Simulation summary

Formula, Space group, measured, Method, Result
C5H4BaN2O5, P-1, -, r2SCAN+rVV10, energy above the hull (EAH) 152 meV per atom; atomisation energy per atom 5.34 eV atom⁻¹; ρ_calc 2.85 g cm⁻³
LiCa2AuN2, No. 136, -, r2SCAN meta-GGA, energy above the hull (EAH) 0.0 meV per atom; atomisation energy per atom 3.88 eV atom⁻¹; ρ_calc 5.35 g cm⁻³; energy of formation including the spin-orbit interaction -0.765 eV atom⁻¹
Pb2CrF6, No. 2, -, r2SCAN+U, energy above the hull (EAH) 55 meV per atom; ρ_calc 7.35 g cm⁻³; energy of formation including the spin-orbit interaction -2.526 eV atom⁻¹
cesium hexachloroselenate(IV) (Cs2SeCl6), No. 225, -, r2SCAN+rVV10, energy above the hull (EAH) 0.0 meV per atom; atomisation energy per atom 2.80 eV atom⁻¹; ρ_calc 3.48 g cm⁻³
AgTe2F11, No. 46, -, r2SCAN meta-GGA, energy above the hull (EAH) 36 meV per atom; atomisation energy per atom 3.26 eV atom⁻¹; ρ_calc 3.98 g cm⁻³; energy of formation including the spin-orbit interaction -2.026 eV atom⁻¹
scheelite-type NH4ReO4, -, "density 3.97 g/cm³ (298 K), formation enthalpy -945.6 kJ/mol (298 K)", r2SCAN+rVV10, energy above the hull (EAH) 0.0 meV per atom; atomisation energy per atom 4.54 eV atom⁻¹; ρ_calc 4.12 g cm⁻³; energy of formation including the spin-orbit interaction -1.178 eV atom⁻¹
barium diuranate (BaU2O7), No. 141, "formation enthalpy -3237.2 kJ/mol (298.15 K, solution calorimetry)", r2SCAN meta-GGA, energy above the hull (EAH) 0.0 meV per atom; atomisation energy per atom 6.66 eV atom⁻¹; ρ_calc 7.84 g cm⁻³; energy of formation including the spin-orbit interaction -3.411 eV atom⁻¹
ordered CsI0.2Br0.8, No. 139, -, r2SCAN+rVV10, energy above the hull (EAH) 51 meV per atom; atomisation energy per atom 3.08 eV atom⁻¹; ρ_calc 3.75 g cm⁻³; energy of formation including the spin-orbit interaction -1.953 eV atom⁻¹